YNaF4 (space group P4/mmm)
functional: r2SCAN, of the electrons alone, at long wavelengths
refr. index: 1.472
Δn: 0.056

Mo2WReP4I4 (space group Pm)
functional: r2SCAN
remark: doubtful: it includes the strain energy of another functional's geometry
mixing energy relative to WMoP2I2 and ReMoP2I2 in the Pmc21 structure: 0.313 meV/atom